First-principles data

Q: What does r²SCAN+rVV10 give for Bi5AuCa8 (space group I-4, tetragonal)?
A: The bulk modulus K is 38 GPa.

Task: estimate the r2SCAN result for AlPtCoSc (space group F-43m, cubic).
Answer: bulk modulus K 151 GPa

Task: estimate the r2SCAN result for SnZn5Ti2 (space group Pbam, orthorhombic).
Answer: bulk modulus K 110 GPa

Task: estimate the r2SCAN result for WMo15 (space group Cmmm).
Answer: bulk modulus K 276 GPa

Q: What does r2SCAN give for Pb3Sr2O8 (space group C2/m, monoclinic)?
A: The bulk modulus K is 94 GPa.

Q: What does PBEsol give for ordered In0.2Al0.8P0.8As0.2 (space group I-4, tetragonal)?
A: The bulk modulus K is 80 GPa.

Task: estimate the r2SCAN result for AlInMg3 (space group Pnma, orthorhombic).
Answer: bulk modulus K 50 GPa

Task: estimate the r2SCAN result for GaScO3 (space group Pnma, orthorhombic).
Answer: bulk modulus K 209 GPa